{"formula": "Zr2Si0.25Ir0.75", "sg": "I4/mcm", "case": "random alloy", "xc": "r2SCAN", "average first-neighbour Zr–Si interatomic distance [Å]": 2.81, "average first-neighbour Zr–Ir interatomic distance [Å]": 2.82, "⟨d_NN(Si–Si)⟩ [Å]": 2.81, "average first-neighbour Si–Ir interatomic distance [Å]": 2.74, "⟨d_NN(Ir–Ir)⟩ [Å]": 2.83}